Calculated properties

compound  space group  theory  result
LiBa3Re2O9  P-3m1  DFT (r2SCAN)  PDOS(E_F) of barium 5d orbitals per eV per atom of Ba 0.026; PDOS(E_F) of rhenium 5d orbitals per eV per atom of Re 0.56; PDOS(E_F) of oxygen 2p orbitals per eV per atom of O 0.074
BiGe2Sc5  I4/mcm  DFT (r2SCAN)  PDOS(E_F) of scandium 3d orbitals per eV per atom of Sc 0.95; PDOS(E_F) of germanium 4s orbitals per eV per atom of Ge 0.004; PDOS(E_F) of germanium 4p orbitals per eV per atom of Ge 0.13; PDOS(E_F) of bismuth 6s orbitals per eV per atom of Bi 0.003; PDOS(E_F) of bismuth 6p orbitals per eV per atom of Bi 0.043